DFT results

With r2SCAN+rVV10 with HSE06 band edges, we obtain for an As atom occupying a S lattice site (As_S) in Cu2Ba3Cs2Sb2S10 in C2/m (Wyckoff position 8j (0.06, 0.14, 0.74)) (remark: further charges may be stable) a number of singly occupied orbitals in the +1 charge state of 2, a number of singly occupied orbitals in the 0 charge state of 1 and a number of singly occupied orbitals in the -1 charge state of 0.00.
Calculations on interstitial O (O_i) in Hf3Y4O12 in P-1 with r2SCAN with HSE06 band edges yield a number of singly occupied orbitals in the +2 charge state of 0.00, a number of singly occupied orbitals in the +1 charge state of 1, a number of singly occupied orbitals in the 0 charge state of 0.00 and a number of singly occupied orbitals in the -2 charge state of 0.00.